Computed values

Task: estimate the GGA-PBEsol result for L12 PdCu3 (Pm-3m) (+2% biaxial strain parallel to (001)).
Answer: lowest zone-center optical phonon frequency (negative if imaginary) 140.4 cm^-1

Q: What does SevenNet-0 (machine-learned potential) give for Ca2SnTiO6 (P4/mmm)?
A: The lowest zone-center optical phonon frequency (negative if imaginary) is -172.4 cm^-1.

Task: estimate the r²SCAN result for CuIr (P4/mmm).
Answer: lowest zone-center optical phonon frequency (negative if imaginary) 163.4 cm^-1, ab-plane electron-phonon resistivity at room temperature 14.39 micro-ohm cm, c-axis resistivity due to electron-phonon scattering at room temperature 20.20 micro-ohm cm, λ_e-ph 0.684 and conduction-electron mean free path at room temperature 3.370 nm

Q: What does PET-OMat-S+D3(BJ) (machine-learned potential) give for B4PAsSb2 (I-42m)?
A: The lowest zone-center optical phonon frequency (negative if imaginary) is 165.5 cm^-1.